Simulation summary

[r²SCAN, harmonic, at constant volume] AlB4V (space group Immm): lattice specific heat at 298 K in the harmonic approximation (r2SCAN) = 89.4 J/(mol K)
[r²SCAN, harmonic, at constant volume] NbTc (space group Pm-3m): lattice specific heat at 298 K in the harmonic approximation (r2SCAN) = 46.2 J/(mol K)
[r²SCAN+rVV10, harmonic, at constant volume] ternary skutterudite Ge3Ir2Se3 (space group R-3), element: Ge: lattice specific heat at 298 K in the harmonic approximation (r2SCAN) = 185.6 J/(mol K)
[r²SCAN, harmonic, at constant volume] O6PaRa2Tl (space group R-3): lattice specific heat at 298 K in the harmonic approximation (r2SCAN) = 219 J/(mol K)
[r²SCAN+rVV10, harmonic, at constant volume] F14Li2OTi2W (space group I41/a): lattice specific heat at 298 K in the harmonic approximation (r2SCAN) = 392 J/(mol K)
[r²SCAN+rVV10, harmonic, at constant volume] P2Th (space group P21/m): lattice specific heat at 298 K in the harmonic approximation (r2SCAN) = 69.0 J/(mol K)
[r²SCAN, harmonic, at constant volume] Ge3LaNi (space group I4mm): lattice specific heat at 298 K in the harmonic approximation (r2SCAN) = 118.5 J/(mol K)
[r²SCAN, harmonic, at constant volume] AgKS (space group P63/mmc), element: K: lattice specific heat at 298 K in the harmonic approximation (r2SCAN) = 71.7 J/(mol K)